Calculated properties

Calculations on AgMo6S8 Chevrel phase with r2SCAN yield a stiffness matrix element C11 of 103 GPa, a stiffness matrix element C12 of 51.7 GPa, a stiffness matrix element C13 of 63.3 GPa, a stiffness matrix element C33 of 220 GPa, a stiffness matrix element C44 of 37.7 GPa and a stiffness matrix element C14 of 16.1 GPa.
Calculations on Sr5Sn2 in C2/c with r2SCAN yield a stiffness matrix element C46 of 1.5 GPa.
With r2SCAN, we obtain for FeIrNi4 in Cmmm, no. 65 a stiffness matrix element C11 of 311 GPa, a stiffness matrix element C12 of 182 GPa, a stiffness matrix element C13 of 190 GPa, a stiffness matrix element C22 of 319 GPa, a stiffness matrix element C23 of 184 GPa and a stiffness matrix element C33 of 314 GPa.
Calculations on BaCo2Sn8 in Cccm, no. 66 with r2SCAN yield a stiffness matrix element C11 of 78.0 GPa, a stiffness matrix element C12 of 34.8 GPa, a stiffness matrix element C13 of 42.7 GPa, a stiffness matrix element C22 of 119 GPa, a stiffness matrix element C23 of 27.2 GPa and a stiffness matrix element C33 of 117 GPa.
Calculations on BaCo2O7Si2 in C2/c, no. 15 with r2SCAN+U yield a stiffness matrix element C46 of -0.5 GPa.
Calculations on beta-As3V4 with r2SCAN yield a stiffness matrix element C46 of 19.2 GPa.
Calculations on CsErCdTe3 in Cmcm with r2SCAN+rVV10 yield a stiffness matrix element C11 of 52.9 GPa, a stiffness matrix element C12 of 13.5 GPa, a stiffness matrix element C13 of 10.7 GPa, a stiffness matrix element C22 of 27.8 GPa, a stiffness matrix element C23 of 9.7 GPa and a stiffness matrix element C33 of 66.7 GPa.
Calculations on NiCr2V3(PO4)6 in P1 with r2SCAN+U yield a stiffness matrix element C44 of 57.0 GPa, a stiffness matrix element C55 of 59.2 GPa, a stiffness matrix element C66 of 64.3 GPa, a stiffness matrix element C14 of 1.6 GPa, a stiffness matrix element C15 of -5.0 GPa and a stiffness matrix element C16 of -9.1 GPa.
Calculations on WSi2O6 in C2/c with r2SCAN+U (remark: elastically unstable) yield a stiffness matrix element C46 of 28.8 GPa.
With r2SCAN, we obtain for Ag2InS4Sc in I-4, no. 82 a stiffness matrix element C16 of -0.2 GPa.
Calculations on O8W3 in Cmmm, no. 65 with r2SCAN+U yield a stiffness matrix element C11 of 488 GPa, a stiffness matrix element C12 of 226 GPa, a stiffness matrix element C13 of 42.4 GPa, a stiffness matrix element C22 of 607 GPa, a stiffness matrix element C23 of 57.2 GPa and a stiffness matrix element C33 of 888 GPa.
With r2SCAN, we obtain for Ga4LaNi3 in P4/mmm, no. 123 a stiffness matrix element C11 of 174 GPa, a stiffness matrix element C12 of 54.9 GPa, a stiffness matrix element C13 of 95.8 GPa, a stiffness matrix element C33 of 166 GPa, a stiffness matrix element C44 of 47.8 GPa and a stiffness matrix element C66 of 14.0 GPa.
Calculations on HfNbTi2 in P4/mmm, no. 123 with r2SCAN yield a stiffness matrix element C11 of 171 GPa, a stiffness matrix element C12 of 82.4 GPa, a stiffness matrix element C13 of 93.6 GPa, a stiffness matrix element C33 of 153 GPa, a stiffness matrix element C44 of 37.9 GPa and a stiffness matrix element C66 of 45.4 GPa.
With r2SCAN, we obtain for La3Ni4Zn4 in Immm a stiffness matrix element C11 of 94.6 GPa, a stiffness matrix element C12 of 73.6 GPa, a stiffness matrix element C13 of 63.4 GPa, a stiffness matrix element C22 of 112 GPa, a stiffness matrix element C23 of 55.2 GPa and a stiffness matrix element C33 of 129 GPa.
With r2SCAN, we obtain for La4Rh3Si in Pmm2, no. 25 a stiffness matrix element C44 of 31.4 GPa, a stiffness matrix element C55 of 7.5 GPa and a stiffness matrix element C66 of 14.4 GPa.
Calculations on Al8MnRh2 in Immm, no. 71 with r2SCAN yield a stiffness matrix element C11 of 235 GPa, a stiffness matrix element C12 of 81.8 GPa, a stiffness matrix element C13 of 117 GPa, a stiffness matrix element C22 of 175 GPa, a stiffness matrix element C23 of 106 GPa and a stiffness matrix element C33 of 170 GPa.
Calculations on CuSr2Zn7 in P-4m2, no. 115 with r2SCAN yield a stiffness matrix element C11 of 96.7 GPa, a stiffness matrix element C12 of 24.7 GPa, a stiffness matrix element C13 of 50.4 GPa, a stiffness matrix element C33 of 71.6 GPa, a stiffness matrix element C44 of 21.2 GPa and a stiffness matrix element C66 of 13.0 GPa.
With r2SCAN+rVV10, we obtain for silicon monotelluride (SiTe) in Cmc21, no. 36 a stiffness matrix element C44 of 9.9 GPa, a stiffness matrix element C55 of 9.3 GPa and a stiffness matrix element C66 of 25.4 GPa.
With r2SCAN+rVV10, we obtain for C22H24CoN4O8 in P-1, no. 2 a stiffness matrix element C24 of 18.8 GPa, a stiffness matrix element C25 of -6.9 GPa, a stiffness matrix element C26 of -7.6 GPa, a stiffness matrix element C34 of 7.7 GPa, a stiffness matrix element C35 of -2.0 GPa and a stiffness matrix element C36 of -2.4 GPa.
With r2SCAN, we obtain for Ba5Mg6Sr in Immm, no. 71 a stiffness matrix element C11 of 37.4 GPa, a stiffness matrix element C12 of 13.5 GPa, a stiffness matrix element C13 of 1.0 GPa, a stiffness matrix element C22 of 24.9 GPa, a stiffness matrix element C23 of 13.4 GPa and a stiffness matrix element C33 of 37.0 GPa.
Calculations on Ga2MgSc in P4/mmm, no. 123 with r2SCAN yield a stiffness matrix element C11 of 145 GPa, a stiffness matrix element C12 of 22.4 GPa, a stiffness matrix element C13 of 45.6 GPa, a stiffness matrix element C33 of 157 GPa, a stiffness matrix element C44 of 63.6 GPa and a stiffness matrix element C66 of 68.3 GPa.
Calculations on La6RuIr2Pd in R3 with r2SCAN yield a stiffness matrix element C15 of 2.4 GPa.
Calculations on VMoO5 in Cm with r2SCAN+U yield a stiffness matrix element C46 of 5.0 GPa.
Calculations on Fe2LaSi4Y in Pm, no. 6 with r2SCAN yield a stiffness matrix element C11 of 204 GPa, a stiffness matrix element C12 of 68.2 GPa, a stiffness matrix element C13 of 40.8 GPa, a stiffness matrix element C22 of 178 GPa, a stiffness matrix element C23 of 58.9 GPa and a stiffness matrix element C33 of 165 GPa.